formula & space group & system & method & W$_{adh}$ with Al(001) (DFT, r²SCAN) [J/m2] & r2SCAN wetting ratio with Al(001) & r2SCAN interface energy with Al(001) [J/m2] \\
\hline
hexagonal La$_{2}$O$_{3}$ & P-3m1 & partner: Al(001) & r2SCAN & 0.81 & 0.38 & 1.07 \\